DFT results

monoclinic Ga₂O₃, silicon-oxygen pair (Si(Ga)–Oᵢ)
functional: HSE06
pairing energy (Fermi level at the host's own trapped hole's level, > 0 is attractive): -1.04 eV
pairing energy (EF = Ev + Eg/2, > 0 is attractive): 0.18 eV
pairing energy (n-type limit, EF = Ec, > 0 is attractive): 1.08 eV
pairing energy (neutral pair from neutral constituents, > 0 is attractive): 1.04 eV

β-WO₃ [Pbcn], free carriers (electrons)
functional: r²SCAN+SOC
Seebeck coefficient at 900 K and a carrier concentration of 1e+18 cm⁻³: -646 μV/K
Seebeck coefficient at 900 K and a carrier concentration of 1e+19 cm⁻³: -448 μV/K
Seebeck coefficient at 900 K and a carrier concentration of 1e+20 cm⁻³: -253 μV/K
Seebeck coefficient at 900 K and a carrier concentration of 1e+21 cm⁻³: -86 μV/K

SnIrZrLi [F-43m]
functional: r2SCAN
hull distance: 0.0 meV/atom
cohesion energy: 5.26 eV per atom
ρ: 10.09 g/cc
SOC-corrected formation energy: -0.844 eV per atom

B₂S₃ [P2₁/c]
functional: r²SCAN+rVV10
2p orbital population per B atom (occupied states): 2.3
3p orbital population per S atom (occupied states): 4.2
VBM-referenced center of mass of the occupied S 3p partial DOS: -2.75 eV

BaSrZrSnO6 [F-43m]
functional: r2SCAN
powder SHG coefficient: 0.06 pm/V
maximum SHG coefficient d for parallel pump and harmonic polarizations: 0.09 pm/V
refr. index: 2.029
Miller's delta: 0.002 pm/V

Au₂SbSe [Cm]
functional: r2SCAN
single-crystal elastic constant C46: 9.6 GPa

EuAtBr [Pnma]
functional: r²SCAN+rVV10
magnetic polarization J: 0.81 T

V₅Ge [P4₂/mmc]
functional: r²SCAN+rVV10
remark: the magnetic order is undecided
magnetic moment per atom: 0.03 μ_B/atom

Cs2Cu3HgF12 [C2/m]
functional: r2SCAN
Cu–F nearest-neighbor distance: 1.87 angstrom
Hg–F nearest-neighbor distance: 2.30 angstrom
Cs–F nearest-neighbor distance: 2.99 angstrom

Ca6Co2Sn7 [C2/m]
functional: r2SCAN
ΔHf: -0.55 eV per atom

MnRh3Ga4 [P4/mmm]
functional: r2SCAN
single-crystal elastic constant C11: 260 GPa
single-crystal elastic constant C12: 98.8 GPa
single-crystal elastic constant C13: 138 GPa
single-crystal elastic constant C33: 196 GPa
single-crystal elastic constant C44: 82.2 GPa
single-crystal elastic constant C66: 77.7 GPa

InPt₄Pd₃ [I4/mmm]
functional: r2SCAN
ε1 at 633 nm: -17
Im(ε) at 633 nm: 23

C14 Laves phase Fe₂Ta
functional: r2SCAN
Ta local moment: -0.27 Bohr magnetons

VLiCs₂F₆ [C2/m]
functional: r²SCAN+SOC
spin magnetisation: 0.14 T

Pt₂Sn₂TiSe₁₀ [C2/m], at a pressure of 3 GPa
functional: r²SCAN+D3(BJ)
DOS near EF (about ±0.4 eV): 0.167 states/eV per atom

RhCrCs₂S₄ [C2/c]
functional: r²SCAN+rVV10
hull distance: 105 meV/atom
cohesion energy: 3.90 eV per atom
ρ: 4.14 g/cc

LaMgBi2 [P4/nmm]
functional: r²SCAN+rVV10
bulk modulus B0: 50 GPa

Mg2CdZn3Te6 [P3m1]
functional: PBEsol
lowest optical-branch frequency at the BZ center (negative for an imaginary mode): 18.68 cm-1

TeF₄ [P2₁2₁2₁], hole transport
functional: HSE06+SOC
Seebeck coefficient at 900 K and a carrier concentration of 1e+18 cm⁻³: 776 μV/K
Seebeck coefficient at 900 K and a carrier concentration of 1e+19 cm⁻³: 577 μV/K
Seebeck coefficient at 900 K and a carrier concentration of 1e+20 cm⁻³: 379 μV/K
Seebeck coefficient at 900 K and a carrier concentration of 1e+21 cm⁻³: 186 μV/K

Fm-3m KCl(100) on P42/m PdS(001)
functional: r²SCAN+rVV10
work of separation: 0.463 J/m²
shortest nearest-neighbor distance across the interface: 2.50 angstrom
interface dipole: -1.42 eV

C54 TiSi₂ [Fddd]
functional: r2SCAN
optical absorption per unit volume of a small spherical particle in water between 400 and 700 nm: 11 μm²/μm³
optical absorption per unit volume of a small spherical particle in water between 700 and 1350 nm: 5.8 μm²/μm³

Ga₃CoSm₈ [P6₃mc]
functional: r2SCAN
average atomic basin volume of samarium from Bader analysis: 23.3 Å³
average atomic basin volume of cobalt from Bader analysis: 28.4 Å³
average atomic basin volume of gallium from Bader analysis: 34.5 Å³

Xe [Im-3m], +2.4% shear strain between [001] and [110]
functional: MGGAC
electron band mass: 0.48 m₀

PrAuSn [P63mc], holes
functional: HSE06
Seebeck coefficient at 900 K and a carrier concentration of 1e+18 cm⁻³: -16 μV/K
Seebeck coefficient at 900 K and a carrier concentration of 1e+19 cm⁻³: -15 μV/K
Seebeck coefficient at 900 K and a carrier concentration of 1e+20 cm⁻³: -5 μV/K

ordered Sn₀.₂₅Ge₀.₇₅Te [R3m]
functional: HSE06
computed bandgap energy: 0.22 eV

Mg4Ga6Te13 [I-43m]
functional: r²SCANh
V/N: 37.0 Å3/atom

1L-ZnPS₃/1L-germanium selenide
functional: r²SCAN+rVV10 with HSE06 band edges
remark: this method failed a lab check: barrier for holes
ΔEv (GeSe relative to ZnPS₃): 1.78 eV

TiZnN₂ [I-42d], [001], [100] shear strain component = +2.25%
functional: r2SCAN
lowest optical-branch frequency at the BZ center (negative for an imaginary mode): 157.8 cm-1
average ε∞: 7.410
isotropically averaged refractive index n(λ → ∞): 2.722

C₈H₁₂CuN₄O₆V₂ [P2₁/c]
functional: r²SCAN+rVV10
C–H nearest-neighbor distance: 1.08 angstrom
C–N nearest-neighbor distance: 1.33 angstrom
V–O nearest-neighbor distance: 1.61 angstrom
Cu–O nearest-neighbor distance: 1.91 angstrom

HgCd₂STe₂ [Cm]
functional: TASK
computed smallest direct gap: 1.150 eV

WSr₂O₅ [Pnma]
functional: r2SCAN
bulk modulus B0: 103 GPa

CdAg₂SiTeSe₃ [Cm]
functional: r²SCAN+rVV10
V/N: 26.5 Å3/atom